First-principles data

Calculations on Ti2WMoC4 (C2/m) with DFT-PBE yield a unit-cell volume (16 atoms) of 164.1 Å³ and a volume per atom of 10.26 Å³.